First-principles data

[rev-vdW-DF2] Ti2Sn2MoSe10 (C2), sheet, 2 layers (remark: doubtful: the cells may differ in a second way, such as a distortion that only some of them made, so their differences needn't come from the stated change): cleavage energy = 0.3 J/m²
[PBE+D3(BJ)] Ge₂CO₂ (I4̄m2), sheet, thickness of 4 layers: cleavage energy = 0.4 J/m²
[PBE+D3(BJ)] Hf₂TaS₂Se₄ (Cm), sheet, 1-layer: cleavage energy = 0.5 J/m²
[r2SCAN+rVV10] ZrNCl (R-3m), sheet, 1 layer: cleavage energy = 0.2 J/m²
[DFT (LDA)] ZrSnS4 (P2/m), sheet, 2 layers: cleavage energy = 0.3 J/m²
[rev-vdW-DF2] W₂S₃Se (Cm), sheet, 1-layer: cleavage energy = 0.4 J/m²
[optB88-vdW] NbWS₄ (Cm), sheet, thickness of 2 layers: cleavage energy = 0.5 J/m²
[PBE+D3(BJ)] W2SSe3 (P21/m), sheet, 2 layers: cleavage energy = 0.6 J/m²